Ba5GaIr2O11 in Pnma by DFT-r2SCAN -> unit-cell volume (76 atoms) 1220 Å³
Fe5Pd in P2/m by EAM (force field) -> unit-cell volume (6 atoms) 72.67 Å³
NiO in R-3m by DFT (LDA) -> unit-cell volume (hexagonal axes, 6 atoms) 50.37 Å³
Ga2NP in P3m1 by SevenNet-0 (machine-learned potential) -> unit-cell volume (Z = 1) 67.23 Å³
Cu2CdSiS2Te2 in C2 by BEEF-vdW -> unit-cell volume (Z = 2) 390.1 Å³
LaB2C4 in Cmcm by DFT-r2SCAN -> unit-cell volume (Z = 4) 340.2 Å³
MoOCl2 in C2/m by DFT-PBE -> unit-cell volume (16 atoms) 363.4 Å³
MgIn2SiO6 in P-6m2 by DFT-PBE -> unit-cell volume (Z = 1) 118.1 Å³
Tl2NiVCl6 in Fm-3m by r2SCAN+rVV10 -> unit-cell volume (40 atoms) 918.4 Å³
ZrMnPt6 in P4/mmm by DFT-r2SCAN -> unit-cell volume (8 atoms) 125.1 Å³
CoCuBi in F-43m by PET-OMat-S (machine-learned potential) -> unit-cell volume (12 atoms) 229.7 Å³, volume per atom 19.14 Å³
Li2MgSiTe4 in I-42m by r2SCAN+rVV10 -> unit-cell volume (Z = 2) 477.3 Å³
BaPtH6 in R-3 by r2SCAN+rVV10 -> unit-cell volume (hexagonal axes) 281.3 Å³, number of atoms in the cell 24
TiVGe2 in P4/mmm by MACE-MPA-0 (machine-learned potential) -> unit-cell volume (4 atoms) 64.79 Å³
DySc(BO3)2 in C2 by DFT-r2SCAN -> unit-cell volume (Z = 4) 448.4 Å³
Y3Rh7Si2 in R-3m by r2SCAN+rVV10 -> unit-cell volume (hexagonal axes) 599.8 Å³, number of formula units Z 3